Ba2HOBr (space group #67) by r²SCAN+rVV10 => formation energy -2.15 eV/atom
AlSiSe (space group #166) by r²SCAN+rVV10 => formation energy -0.57 eV/atom
Zr-V-Mn compound ZrVMn4 (space group #160) by r²SCAN => formation energy -0.03 eV/atom
Cd-Nb-Pt compound CdNbPt2 (space group #123) by optB86b-vdW => formation energy -0.56 eV/atom
BaBe8As6 (space group R-3) by r²SCAN => formation energy -0.31 eV/atom
C14H19N2O2 (space group Cc) by r²SCAN+rVV10 => formation energy -0.16 eV/atom
2H-CuGaO2 (space group P63/mmc) by r²SCAN+D3(BJ)-ATM => formation energy -1.52 eV/atom
Li2CuZnF8 (space group Cmmm) by r²SCAN => formation energy -2.26 eV/atom
TiMo4AlC2 (titanium molybdenum aluminum carbide) (space group #187) by WC (remark: doubtful: it includes the strain energy of another functional's geometry) => formation energy -0.18 eV/atom
PbMn3I8 (lead manganese iodide) (space group #166) by r²SCAN+U+rVV10 => formation energy -0.80 eV/atom
BeZnSi2Sb4 (space group I-4) by HSE => formation energy -0.01 eV/atom
Cs3BiSe3 (cesium bismuth selenide) (space group #198) by r²SCAN => formation energy -1.15 eV/atom
AgInTe1.5Se0.5 (space group I-42d), random alloy by r²SCAN+rVV10 => formation energy -0.36 eV/atom
CsAgHgS2 (space group Cmme) by r²SCAN+rVV10 => formation energy -0.62 eV/atom
ScV5Ge5 (scandium vanadium germanide) (space group #12) by r²SCAN => formation energy -0.48 eV/atom
Zr2Ru3IrSi3 (space group Amm2) by GGA-PBEsol => formation energy -0.84 eV/atom
uranium diarsenide (UAs2) (space group #129) by revPBE+D3 => formation energy -0.66 eV/atom [experiment: formation enthalpy -252 kJ/mol (298 K)]
Ir2ZnB2 (space group I4/mmm) by r²SCAN => formation energy -0.35 eV/atom
pyrochlore cadmium pyrotantalate by r²SCAN+rVV10 => formation energy -2.54 eV/atom
Ca2Sb2O7 (space group Imma) by r²SCAN => formation energy -2.36 eV/atom
LiKSO4 (space group #82) by HSE => formation energy -2.02 eV/atom
KH4Cl5 (space group #88) by r²SCAN => formation energy -0.92 eV/atom
Lu5Se4P (space group #139) by r²SCAN => formation energy -1.83 eV/atom
Sc2Ir2B (scandium iridium boride) (space group #63) by r²SCAN => formation energy -0.79 eV/atom
Y8Pt3AsTe4 (space group #166) by r²SCAN+rVV10 => formation energy -1.48 eV/atom
AgScInAl (space group Pmmm) by HSE (remark: doubtful: it includes the strain energy of another functional's geometry) => formation energy -0.33 eV/atom
Zr2WPt (space group P4/mmm) by r²SCAN => formation energy -0.51 eV/atom
Ti6PdHg (space group Pm-3) by r²SCAN => formation energy -0.24 eV/atom
InGa2SbAs2 (space group #44) by DFT-LDA => formation energy -0.19 eV/atom
CsNaZnS2 (space group I-4m2) by TPSS => formation energy -0.96 eV/atom
Ti6P2O (space group #12) by SevenNet-0 (machine-learned potential) => formation energy -1.36 eV/atom
Ce-Os-Pb compound Ce6Os2Pb (space group #12) by r²SCAN => formation energy -0.32 eV/atom